First-principles data

Compound; Symmetry; Method; Result
In2GaBi3; P3m1; DFT (PBE); "volume of the conventional unit cell 456.6 Å³; number of atoms in the cell 12; volume per atom 38.05 Å³"
MnCo6As4; P-6m2; r2SCAN meta-GGA; "volume of the conventional unit cell 139.0 Å³; number of formula units Z 1; volume per atom 12.64 Å³"
Hg4Br; C2/m; r2SCAN+rVV10; volume of the conventional unit cell (Z = 2) 269.5 Å³
LuInGaAlO6; Cm; PET-OMAD-S (machine-learned potential); volume of the conventional unit cell (Z = 2) 225.2 Å³
Sc6SiS4; C2/m; r2SCAN meta-GGA; "volume of the conventional unit cell 425.3 Å³; number of formula units Z 2"
hcp Cd; -; revPBE+D3(BJ); "volume of the conventional unit cell 41.85 Å³; number of atoms in the cell 2"
MgCd2O3; P-3m1; PBEsol+U; "volume of the conventional unit cell 70.87 Å³; number of formula units Z 1; volume per atom 11.81 Å³"
Al2Si2S3O3; P1; r2SCAN+D4; "volume of the conventional unit cell 142.4 Å³; number of formula units Z 1; volume per atom 14.24 Å³"
LaYMg2Cd4; P4/mmm; HSE06 hybrid DFT; "volume of the conventional unit cell 196.4 Å³; number of formula units Z 1; volume per atom 24.55 Å³"
Cs2S3; Cmc21; PET-OMat-S (machine-learned potential); "volume of the conventional unit cell 739.4 Å³; number of formula units Z 4"
Tl2NiBr5; I4mm; r2SCAN meta-GGA; "volume of the conventional unit cell 517.4 Å³; number of atoms in the cell 16"
Zn6S2SeTe3; Cm; HSE06 hybrid DFT; volume of the conventional unit cell (Z = 2) 594.2 Å³
ScZn2Al; P4/mmm; r2SCAN meta-GGA; "volume of the conventional unit cell 66.21 Å³; number of formula units Z 1"
InSnGeTe; P-3m1; r2SCAN+rVV10; volume of the conventional unit cell (8 atoms) 257.2 Å³
Hf3NbAl2; C2/m; DFT (PBEsol); volume of the conventional unit cell (Z = 2) 223.7 Å³
Sc2GeSiO7; Cm; DFT (PBEsol); "volume of the conventional unit cell (Z = 2) 261.9 Å³; volume per atom 11.90 Å³"
Zr2Ir; I4/mcm; DFT (PBEsol); "volume of the conventional unit cell 236.0 Å³; number of atoms in the cell 12"
Hf2ZrSnO8; I-42m; DFT (PBE); "volume of the conventional unit cell (Z = 2) 278.1 Å³; volume per atom 11.59 Å³"
MgAl2ZrO6; P-3m1; TM; "volume of the conventional unit cell 105.9 Å³; number of atoms in the cell 10"
TiSiC2; P63mc; DFT (PBEsol); "volume of the conventional unit cell 92.35 Å³; number of formula units Z 2; volume per atom 11.54 Å³"
AuSi4Sb2; C2/m; r2SCAN meta-GGA; "volume of the conventional unit cell (Z = 2) 304.2 Å³; volume per atom 21.73 Å³"
antifluorite Mg2Pb; -; revPBE+D3(BJ); volume of the conventional unit cell (12 atoms) 307.7 Å³
AuIn; P4/mmm; MACE-MPA-0 (machine-learned potential); "volume of the conventional unit cell 42.26 Å³; number of formula units Z 1"
Nb2BeN; Cmcm; r2SCAN meta-GGA; "volume of the conventional unit cell (16 atoms) 189.6 Å³; volume per atom 11.85 Å³"